Task: estimate the DFT (r2SCAN) result for Sn4(PO4)3 in P63.
Answer: electric field gradient (EFG) Vzz at phosphorus nuclei 1.62 ×10²¹ V/m² and η of the EFG at P 0.91

Q: What does r²SCAN+U give for CuZnNiF₆ (copper zinc nickel fluoride) in No. 102 (remark: elastically unstable)?
A: The density is 4.95 g/cm³.

Task: estimate the rSCAN result for BaMg₂P₂O₈ in No. 147 ((0001) biaxial strain, ε∥ = -3%, ε⊥ = 0).
Answer: electron effective mass m* 0.53 m_0

Task: estimate the r²SCAN with HSE06 band edges result for Fe on Mg's site in Li2MgSi in P-43m (site 3c at 0 0.5 0.5).
Answer: (0/+1) thermodynamic transition level above the valence band edge 0.18 eV, (0/+1) thermodynamic transition level below the conduction band edge 0.31 eV, (−1/0) thermodynamic transition level above the valence band edge 0.43 eV and (−1/0) thermodynamic transition level below the conduction band edge 0.07 eV